thortveitite-type Zn<sub>2</sub>P<sub>2</sub>O<sub>7</sub> by r2SCAN (remark: elastically unstable) → single-crystal elastic constant C44 80.7 GPa, single-crystal elastic constant C55 64.3 GPa, single-crystal elastic constant C66 -5.0 GPa, single-crystal elastic constant C15 29.8 GPa, single-crystal elastic constant C25 19.4 GPa, single-crystal elastic constant C35 24.2 GPa
CaMg<sub>2</sub>FeH<sub>8</sub> [P-3m1] by r2SCAN → average net Bader charge per Ca atom 1.54 e, average net Bader charge per Mg atom 1.68 e, average net Bader charge per Fe atom 0.09 e, average net Bader charge per H atom -0.62 e
Ca<sub>2</sub>Sn<sub>3</sub>O<sub>8</sub> [C2/m] by r2SCAN shifted to the HSE06 gap → refractive index n (λ → ∞) 1.82, electronic dielectric constant 3.32, n(589 nm) 1.85, birefringence Δn at long wavelengths 0.043, double refraction for 589 nm light 0.044, Abbe number 41
KCu2F8 [I422] by HSE06 → largest unsigned sphere-projected magnetic moment among copper sites 0.13 μB
Ni20Sn3B6 [Fm-3m] by r2SCAN (remark: metallic, and in good metals electrons carry most of the heat) → B/G 2.81, speed of sound (longitudinal) 6.16 km s⁻¹, shear sound velocity 3.02 km s⁻¹, average speed of sound 3.40 km s⁻¹, Debye temp. 466 K, κ<sub>min</sub> 1.4 W/mK
PdSeO3 [C2/m], electrons by HSE06 + SOC → peak thermoelectric power factor per relaxation time at 300 K 7.7 ×10¹⁰ W/(m K² s), peak thermoelectric power factor per relaxation time at 600 K 17 ×10¹⁰ W/(m K² s), peak thermoelectric power factor per relaxation time at 900 K 25 ×10¹⁰ W/(m K² s)
Ti<sub>5</sub>Fe<sub>4</sub>Co [P4/mmm] by r2SCAN → bare Drude plasma energy 3.65 eV, position of the lowest plasmon resonance 10.42 eV, solar absorptance α<sub>s</sub> (opaque) 45 %, daylight transmittance of a 10 nm film 15 %, hyperbolic bandwidth 0.00 eV, average interband ε₂ between 800 and 2500 nm 25
CaCu<sub>2</sub>Zn [P6<sub>3</sub>/mmc] by r2SCAN → ΔE<sub>f</sub> -0.18 eV per atom
Mg<sub>4</sub>Pd<sub>2</sub>CuAg [R-3m] by r2SCAN → hyperbolic bandwidth 0.00 eV, average interband ε₂ between 800 and 2500 nm 15
ScPSe<sub>2</sub>S<sub>2</sub> [P-1], at a temperature of 300 K by r2SCAN+rVV10 → lattice thermal conductivity 2.2 W/mK, κ<sub>L</sub> (isotopically pure) 2.3 W/mK, lattice thermal conductivity at a grain size of 100 nm 1.6 W/mK, lattice component of thermal diffusivity 1.5 mm²/s, heat capacity at constant volume (C<sub>v</sub>) 1.54 MJ/(m³ K), heat-capacity-weighted anharmonic linewidth (% of frequency) 2.0
CuAlBr4 [P-42c], electrons by r2SCAN + SOC → thermoelectric power (TEP) at 900 K with doping of 1e+18 per cubic centimetre -496 μV K⁻¹, thermoelectric power (TEP) at 900 K with doping of 1e+19 per cubic centimetre -301 μV K⁻¹, thermoelectric power (TEP) at 900 K with doping of 1e+20 per cubic centimetre -128 μV K⁻¹
DyIrGe<sub>2</sub> [Immm] by r2SCAN → resistivity–mean free path product along the worst axis 52.7 ×10⁻¹⁶ Ω m²
La<sub>2</sub>RhSn<sub>8</sub> [P4/mmm] by r2SCAN → La 5d projected DOS at the Fermi level (states/eV per La atom) 0.26, La 4f projected DOS at the Fermi level (states/eV per La atom) 0.15, Rh 4d projected DOS at the Fermi level (states/eV per Rh atom) 0.24, Sn 5s projected DOS at the Fermi level (states/eV per Sn atom) 0.055, Sn 5p projected DOS at the Fermi level (states/eV per Sn atom) 0.24
NbCu<sub>7</sub> [Fm-3m] by PBEsol (remark: doubtful) → near-Fermi-level density of states (DOS, window half-width ≈ 0.2 eV) 0.664 states/eV per atom, maximum site-projected spin moment 0.811 μB
HfZrO4 [I41/a] by r2SCAN → calculated minimum vertical band gap in the presence of SOC 4.91 eV
FeSe [I-4m2] by HSE06 → calculated bandgap energy 2.57 eV
Hf3ZrSb2P2 [P3m1] by r2SCAN → imaginary part of the dielectric constant due to interband transitions at 3 eV 17, imaginary part of the dielectric constant due to interband transitions at 5 eV 9.0
CuS2O5 [C2/c] by r2SCAN+rVV10 shifted to the HSE06 gap → refractive index at 589 nm normal to the bc plane 1.86, refractive index along the b axis at 589 nm 1.97, index of refraction along c at a wavelength of 589 nm 2.19
Sr<sub>5</sub>OS<sub>4</sub> [I4], holes by HSE06 + SOC → (S²σ/τ)_max at T = 300 K subject to abs(S) ≥ 100 μV/K 10 ×10¹⁰ W/(m K² s)
GaSb0.978N0.022 [F-43m], random alloy by HSE06 → energy separation between the VBM and the lowest conduction band at the L point 0.89 eV
In<sub>2</sub>GaPaBr<sub>8</sub> [P2/m] by r2SCAN+rVV10 → ΔE<sub>f</sub> -1.07 eV per atom
Mg3Pd [Pmmn] by r2SCAN → imaginary part of the dielectric constant due to interband transitions at 3 eV 8.0, imaginary part of the dielectric constant due to interband transitions at 5 eV 2.6
double-layer BiI<sub>3</sub> by r2SCAN+rVV10 → ideal work of separation 0.184 J m-2, shear stiffness per unit area 9.22 GPa/nm, vertical separation Δz from the lower layer's top atom to the upper layer's bottom atom 3.37 Å
ZrNbAs<sub>2</sub> [P-6m2] by PBEsol → lowest zone-centre optic mode frequency (negative when imaginary) 96.68 cm-1